Task: estimate the r²SCAN+rVV10 result for C12H12Cu2N2O10 (P-1).
Answer: ΔE to next VB (same spin) 0.39 eV

Q: What does r²SCAN+U give for Sr2ZrWO6 (P-1, triclinic)?
A: The ΔE to next VB (same spin) is 0.02 eV.

Q: What does r²SCAN+rVV10 give for Rb2OsBr6 (I4/mmm, tetragonal)?
A: The ΔE to next VB (same spin) is 0.44 eV.

Task: estimate the r²SCAN result for Ag2O(SeO4) (Pnnm).
Answer: ΔE to next VB (same spin) 0.00 eV

Task: estimate the r²SCAN+U result for Ni5FeO4(BO3)2 (Pmc21).
Answer: ΔE to next VB (same spin) 0.02 eV

Task: estimate the r²SCAN+U+rVV10 result for Fe2InBr8 (Cm).
Answer: ΔE to next VB (same spin) 0.09 eV

Task: estimate the r²SCAN+rVV10 result for Ru2Re(NH3)10Cl10 (C2/m, monoclinic).
Answer: ΔE to next VB (same spin) 0.00 eV

Q: What does r²SCAN+U give for RbCdVF6 (Imma, orthorhombic)?
A: The ΔE to next VB (same spin) is 0.12 eV.

Task: estimate the r²SCAN+U result for Ca2HfWO6 (P21/c, monoclinic).
Answer: ΔE to next VB (same spin) 0.00 eV

Task: estimate the r²SCAN+U+rVV10 result for TlNiAsBr6 (P312, trigonal).
Answer: ΔE to next VB (same spin) 0.16 eV

Q: What does r²SCAN give for NaLi2TcO4 (I-42m, tetragonal)?
A: The ΔE to next VB (same spin) is 0.00 eV.

Q: What does r²SCAN+rVV10 give for Cs2Bi2PuS6 (C2/m, monoclinic)?
A: The ΔE to next VB (same spin) is 0.19 eV.

Q: What does r²SCAN+U give for lithium vanadium oxyfluoride (C2/m, monoclinic)?
A: The ΔE to next VB (same spin) is 0.15 eV.

Q: What does r²SCAN give for Rb2NpO2F4 (C2/m, monoclinic)?
A: The ΔE to next VB (same spin) is 1.49 eV and the energy distance to the opposite-spin VBM is 1.02 eV.

Q: What does r²SCAN+U+rVV10 give for MgMn(OH)2Cl2 (P3m1, trigonal)?
A: The ΔE to next VB (same spin) is 0.00 eV.

Task: estimate the r²SCAN result for Na3OsO4 (P2/c, monoclinic).
Answer: ΔE to next VB (same spin) 0.00 eV

Task: estimate the r²SCAN+rVV10 result for TlAgInCl6 (C2, monoclinic).
Answer: ΔE to next VB (same spin) 0.13 eV

Task: estimate the r²SCAN result for Cu3(SeO3)2Cl2 (P-1, triclinic).
Answer: ΔE to next VB (same spin) 0.06 eV

Q: What does r²SCAN give for ZnBeCr4S8 (F-43m, cubic)?
A: The ΔE to next VB (same spin) is 0.00 eV.

Q: What does r²SCAN+U give for CrSbF4 (Pmn21, orthorhombic)?
A: The ΔE to next VB (same spin) is 0.00 eV.

Q: What does r²SCAN give for Ba2SrF8 (C2/m, monoclinic)?
A: The ΔE to next VB (same spin) is 0.00 eV.

Q: What does r²SCAN+U give for Li4HfVO6 (C2, monoclinic)?
A: The ΔE to next VB (same spin) is 1.46 eV.

Task: estimate the r²SCAN result for Pb2CoPuO8 (P2/m, monoclinic).
Answer: ΔE to next VB (same spin) 0.08 eV

Q: What does r²SCAN+U give for Be3Mn4Ge3O12Se (P-43n, cubic)?
A: The ΔE to next VB (same spin) is 0.00 eV.